Pt4CuZn5 (P4/mmm); DFT-r2SCAN; E_above_hull 26 meV atom⁻¹; cohesive energy 3.91 eV per atom; density of states at the Fermi energy 0.24 per eV per atom; bare linear specific-heat coefficient γ_b 5.7 mJ/(mol K²); theoretical density 14.05 g/cc; formation energy per atom including spin-orbit coupling -0.488 eV per atom
BaAg2Sn2 (I4/mmm); DFT-r2SCAN; lattice vibrational entropy at 50 K 51.5 J/(mol K); lattice vibrational entropy at 100 K 115.5 J/(mol K); lattice vibrational entropy at 200 K 194.5 J/(mol K); lattice vibrational entropy at 298 K 243.0 J/(mol K); lattice vibrational entropy at 600 K 329.5 J/(mol K); lattice vibrational entropy at 1000 K 393.0 J/(mol K)
LaRuSi2 (P21/m); DFT-r2SCAN; E_above_hull 0.0 meV atom⁻¹; cohesive energy 5.77 eV per atom; density of states at the Fermi energy 0.42 per eV per atom; bare linear specific-heat coefficient γ_b 3.92 mJ/(mol K²); theoretical density 6.42 g/cc
TiNi2Cu (Pmmn); DFT-r2SCAN; lattice vibrational entropy at 50 K 5.6 J/(mol K); lattice vibrational entropy at 100 K 28.8 J/(mol K); lattice vibrational entropy at 200 K 77.6 J/(mol K); lattice vibrational entropy at 298 K 112.8 J/(mol K); lattice vibrational entropy at 600 K 179.6 J/(mol K); lattice vibrational entropy at 1000 K 230.0 J/(mol K)
Pd5GeSi (P4/mmm); DFT-r2SCAN; E_above_hull 54 meV atom⁻¹; cohesive energy 4.67 eV per atom; density of states at the Fermi energy 0.15 per eV per atom; bare linear specific-heat coefficient γ_b 2.45 mJ/(mol K²); theoretical density 10.04 g/cc
TiWN (I4_1md); PBEsol+DMFT; Sommerfeld coefficient 4.707 mJ/(mol K²)
Ti2MnPdSb2 (R3m); DFT-r2SCAN; E_above_hull 30 meV atom⁻¹; cohesive energy 4.16 eV per atom; density of states at the Fermi energy 0.36 per eV per atom; bare linear specific-heat coefficient γ_b 5.10 mJ/(mol K²); theoretical density 7.21 g/cc; formation energy per atom including spin-orbit coupling -0.527 eV per atom
Ca3In2Ga4 (P3m1); DFT-r2SCAN; E_above_hull 35 meV atom⁻¹; cohesive energy 3.05 eV per atom; density of states at the Fermi energy 0.13 per eV per atom; bare linear specific-heat coefficient γ_b 2.70 mJ/(mol K²); theoretical density 5.03 g/cc
NbNiB3 (Cmcm); r2SCAN, harmonic, at constant volume; lattice specific heat at 298 K in the harmonic approximation (r2SCAN) 85.5 J/(mol K)
AuSb2O6 (P4_2/mnm); DFT-r2SCAN; E_above_hull 109 meV atom⁻¹; cohesive energy 3.86 eV per atom; density of states at the Fermi energy 0.16 per eV per atom; bare linear specific-heat coefficient γ_b 3.42 mJ/(mol K²); theoretical density 8.02 g/cc; formation energy per atom including spin-orbit coupling -1.011 eV per atom
Y4Rh4PbSi3 (I4mm); PBEsol+DMFT; Sommerfeld coefficient 17.26 mJ/(mol K²)
ErAl2 (Fd-3m); DFT-r2SCAN; E_above_hull 0.0 meV atom⁻¹; density of states at the Fermi energy 0.63 per eV per atom; bare linear specific-heat coefficient γ_b 4.47 mJ/(mol K²); theoretical density 6.24 g/cc [experiment: density = 6.203 g/cm³ (X-ray density)]